Calculated properties

orthorhombic Dy1 Ga4 Ni1 (space group Cmcm) by DFT (r2SCAN) -> London penetration depth without defects in r2SCAN, with any correction for spin-orbit coupling 49 nm, coherence length without defects in r2SCAN, with any correction for spin-orbit coupling 1687 nm, product of λ and the phonons' mean square energy in r2SCAN, with any correction for spin-orbit coupling 101 meV², logarithmic mean energy of the phonons that couple 12.7 meV